With PBEsol, we obtain for MgRhCuSn in F4̄3m a second-order elastic constant C44 of 75.49 GPa and a Hill-averaged Poisson ratio of 0.375.
With PET-OMAD-S (machine-learned potential), we obtain for ScHfV₂P₂ in I4mm a second-order elastic constant C44 of 101.4 GPa, a Hill-averaged Poisson ratio of 0.295, a longitudinal sound speed in the polycrystalline material of 5.990 km/s, a transverse wave speed cT in a polycrystalline solid of 3.229 km/s and a θD from elastic constants of 437.8 K.
Calculations on YIrInGa₄ in P4/mmm with SevenNet-l3i5 (machine-learned potential) yield a second-order elastic constant C44 of 23.92 GPa, a Hill-averaged Poisson ratio of 0.374, a longitudinal sound speed in the polycrystalline material of 3.964 km/s, a transverse wave speed cT in a polycrystalline solid of 1.780 km/s and a θD from elastic constants of 222.6 K.
Calculations on NbRu₂Li in Fm3̄m with PBEsol yield a second-order elastic constant C44 of 67.22 GPa, a Hill-averaged Poisson ratio of 0.347, a longitudinal sound speed in the polycrystalline material of 5.644 km/s, a transverse wave speed cT in a polycrystalline solid of 2.728 km/s and a θD from elastic constants of 381.1 K.
Calculations on Co₃PtNi₂ in I4₁/amd with EAM (force field) yield a second-order elastic constant C44 of 100.1 GPa, a Hill-averaged Poisson ratio of 0.350, a longitudinal sound speed in the polycrystalline material of 4.801 km/s, a transverse wave speed cT in a polycrystalline solid of 2.303 km/s and a θD from elastic constants of 342.3 K.
With PET-OMat-S (machine-learned potential), we obtain for AgZn₂BO₄ in I4̄2m a second-order elastic constant C44 of 55.90 GPa, a Hill-averaged Poisson ratio of 0.357, a longitudinal sound speed in the polycrystalline material of 5.817 km/s, a transverse wave speed cT in a polycrystalline solid of 2.743 km/s and a θD from elastic constants of 415.5 K.
Calculations on LiRuO3 in R-3c with MACE-MPA-0 (machine-learned potential) yield a second-order elastic constant C44 of 78.93 GPa, a Hill-averaged Poisson ratio of 0.311, a longitudinal sound speed in the polycrystalline material of 6.926 km/s, a transverse wave speed cT in a polycrystalline solid of 3.624 km/s and a θD from elastic constants of 559.3 K.
With PET-MAD-S 1.6 (machine-learned potential), we obtain for Ti2MoNbC4 in P4mm a second-order elastic constant C44 of 123.6 GPa, a Hill-averaged Poisson ratio of 0.246, a longitudinal sound speed in the polycrystalline material of 8.451 km/s, a transverse wave speed cT in a polycrystalline solid of 4.906 km/s and a θD from elastic constants of 740.1 K.